r2SCAN+rVV10 predicts that rhombohedral K<sub>3</sub>Sc<sub>3</sub>NpS<sub>8</sub> (R-3m, No. 166) has an in-plane (ab) hole effective mass of 8.4 m0 and a hole effective mass along the c axis of 8.1 m0.
DFT (r2SCAN) gives hexagonal Sm<sub>3</sub>AgSiS<sub>7</sub> (P6<sub>3</sub>, No. 173) an in-plane (ab) hole effective mass of 0.95 m0 and a hole effective mass along the c axis of 3.8 m0.
DFT (r2SCAN) predicts that monoclinic nickel diphosphide (C2/c, No. 15) has a valence-band hole effective mass at an angle of 2° to the reciprocal axis a* of 0.22 m0, a hole effective mass at 2° from the c axis of 3.5 m0 and a b-axis hole effective mass of 4.7 m0.
r2SCAN+rVV10 predicts that monoclinic C<sub>17</sub>H<sub>15</sub>BrO<sub>2</sub> (P2<sub>1</sub>, No. 4) has a hole mass along the a-axis of 4.1 m0 and a b-axis hole effective mass of 7.7 m0.
r2SCAN+U gives monoclinic Na<sub>2</sub>MnCr<sub>2</sub>O<sub>6</sub> (C2/m, No. 12) a b-axis hole effective mass of 4.1 m0, a hole mass along the a-axis of 4.3 m0 and a hole effective mass perpendicular to the ab plane of 17 m0.
r2SCAN+rVV10 gives monoclinic C<sub>4</sub>H<sub>15</sub>NO<sub>12</sub>Si<sub>5</sub> (P2<sub>1</sub>, No. 4) a hole effective mass at 2° from the c axis of 29 m0, a b-axis hole effective mass of 34 m0 and a valence-band hole effective mass at an angle of 2° to the reciprocal axis a* of 34 m0.
DFT (r2SCAN) predicts that rhombohedral AuScS<sub>2</sub> (R-3m, No. 166) has an in-plane (ab) hole effective mass of 0.56 m0 and a hole effective mass along the c axis of 0.41 m0.
r2SCAN+rVV10 predicts that monoclinic AuIn<sub>5</sub>Se<sub>8</sub> (C2, No. 5) has a hole mass 17° off [101] of 0.35 m0, a hole mass 17° off [10−1] of 0.92 m0 and a b-axis hole effective mass of 1.2 m0.
r2SCAN+rVV10 predicts that triclinic RbTlCuBr<sub>6</sub> (P1, No. 1) has a hole mass m<sub>h</sub> at 8° off the b-axis of 4.7 m0, a valence-band hole effective mass at an angle of 18° to the reciprocal axis a* of 17 m0 and a hole effective mass at 18° from the c axis of 36 m0.
DFT (r2SCAN) gives rhombohedral Rh<sub>3</sub>TlSnS<sub>2</sub> (R-3m, No. 166) an in-plane (ab) hole effective mass of 0.22 m0 and a hole effective mass along the c axis of 0.45 m0.
DFT (r2SCAN) predicts that trigonal zinc monosulfide (P3m1, No. 156) has an in-plane (ab) hole effective mass of 1.1 m0 and a hole effective mass along the c axis of 2.5 m0. In the lab, ZnS (wurtzite, P63mc) shows a hole mass of 1.4 m_e (along c). In the lab, ZnS (α, P63mc) shows a hole mass of 0.5 m_e (in the basal plane).
DFT (r2SCAN) gives rhombohedral cesium hexafluorobromate(V) (R-3, No. 148) an in-plane (ab) hole effective mass of 12 m0 and a hole effective mass along the c axis of 22 m0.
r2SCAN+rVV10 predicts that PrNa2KCl6 (No. 146) has an in-plane (ab) hole effective mass of 15 m0 and a hole effective mass along the c axis of 27 m0.
DFT (r2SCAN) predicts that rhombohedral PaNF (R-3m, No. 166) has an in-plane (ab) hole effective mass of 7.2 m0 and a hole effective mass along the c axis of 6.1 m0.
r2SCAN+rVV10 predicts that trigonal SrMg<sub>2</sub>As<sub>2</sub> (P-3m1, No. 164) has an in-plane (ab) hole effective mass of 0.63 m0 and a hole effective mass along the c axis of 0.61 m0.
DFT (r2SCAN) gives CaLuIO6 (P-31c) an in-plane (ab) hole effective mass of 5.2 m0 and a hole effective mass along the c axis of 18 m0.
r2SCAN+rVV10 gives Ruddlesden-Popper Ba<sub>2</sub>ZrS<sub>4</sub> an in-plane (ab) hole effective mass of 1.7 m0 and a hole effective mass along the c axis of 0.56 m0.
DFT (r2SCAN) gives tetragonal SrCu<sub>2</sub>S<sub>2</sub> (I4<sub>1</sub>/amd, No. 141) an in-plane (ab) hole effective mass of 0.68 m0 and a hole effective mass along the c axis of 6.0 m0.
r2SCAN+rVV10 predicts that monoclinic CdPoI (C2/m, No. 12) has a b-axis hole effective mass of 0.17 m0, a valence-band hole effective mass at an angle of 19° to the reciprocal axis a* of 1.1 m0 and a hole effective mass at 19° from the c axis of 3.6 m0.
r2SCAN+rVV10 gives triclinic C<sub>12</sub>H<sub>8</sub>F<sub>2</sub>N<sub>2</sub>O<sub>2</sub> (P-1, No. 2) an effective mass of holes at 2° to the a-axis of 1.1 m0 and a hole effective mass at 15° from the c axis of 19 m0.
r2SCAN+rVV10 predicts that monoclinic C<sub>14</sub>H<sub>17</sub>FN<sub>2</sub>O<sub>2</sub>S (P2<sub>1</sub>, No. 4) has a b-axis hole effective mass of 6.3 m0 and a hole mass along the a-axis of 10 m0.
r2SCAN+rVV10 gives TiP2Se6 (Fdd2) a hole effective mass along the c axis of 1.1 m0, a b-axis hole effective mass of 2.4 m0 and a hole mass along the a-axis of 2.6 m0.
r2SCAN+U gives Nd2Mo2O7 (I41/a) an in-plane (ab) hole effective mass of 1.4 m0 and a hole effective mass along the c axis of 4.1 m0.
r2SCAN+rVV10 gives monoclinic C<sub>4</sub>H<sub>14</sub>CdCl<sub>4</sub>N<sub>2</sub> (P2<sub>1</sub>/c, No. 14) a hole effective mass at 6° from the c axis of 2.9 m0, a b-axis hole effective mass of 2.9 m0 and a valence-band hole effective mass at an angle of 6° to the reciprocal axis a* of 9.9 m0.
r2SCAN+U predicts that rhombohedral CoCmO<sub>3</sub> (R-3c, No. 167) has an in-plane (ab) hole effective mass of 5.0 m0 and a hole effective mass along the c axis of 3.6 m0.
r2SCAN+rVV10 gives monoclinic C<sub>6</sub>H<sub>6</sub>N<sub>2</sub>O<sub>8</sub>U (Pc, No. 7) a hole effective mass at 22° from the c axis of 6.0 m0 and a valence-band hole effective mass at an angle of 22° to the reciprocal axis a* of 20 m0.
r2SCAN+rVV10 gives triclinic C<sub>13</sub>H<sub>14</sub>N<sub>2</sub>O<sub>6</sub> (P1, No. 1) an effective mass of holes at 12° to the a-axis of 1.5 m0, a m* of holes at 13° from the normal to (001) of 7.0 m0 and a hole mass m<sub>h</sub> at 15° off the b-axis of 30 m0.
r2SCAN+rVV10 gives Li2Mg(SeO3)2 (P-3) an in-plane (ab) hole effective mass of 3.8 m0 and a hole effective mass along the c axis of 2.1 m0.
r2SCAN+rVV10 predicts that triclinic C<sub>12</sub>H<sub>8</sub>Br<sub>2</sub>CoN<sub>4</sub> (P-1, No. 2) has a hole mass along the a-axis of 0.71 m0.
r2SCAN+rVV10 predicts that monoclinic NaSbBr<sub>4</sub> (C2, No. 5) has a m* of holes at 13° from the normal to (001) of 1.2 m0, a b-axis hole effective mass of 3.1 m0 and an effective mass of holes at 13° to the a-axis of 4.6 m0.
r2SCAN+U predicts that tetragonal Ca<sub>2</sub>VWO<sub>6</sub> (I4/m, No. 87) has an in-plane (ab) hole effective mass of 2.1 m0 and a hole effective mass along the c axis of 46 m0.
DFT (r2SCAN) predicts that tetragonal BaSm<sub>2</sub>PdO<sub>5</sub> (P4/mbm, No. 127) has an in-plane (ab) hole effective mass of 4.0 m0 and a hole effective mass along the c axis of 3.1 m0.